Compound	Symmetry	Theory	Result
In3AlP2Sb2	P3m1	PBEsol	unit cell volume 227.2 Å³; number of formula units Z 1
Pb2CoAs2O8	C2/m	PBE+U	unit cell volume 434.7 Å³; number of formula units Z 2
CaLi$_2$N$_2$Sr	P4mm, #99	r²SCAN	unit cell volume 79.08 Å³; number of formula units Z 1
Ga$_2$InSb$_3$	I$\bar{4}$m2, #119	PBE+D3(BJ)	unit cell volume 375.1 Å³; number of atoms in the cell 12; volume per atom 31.26 Å³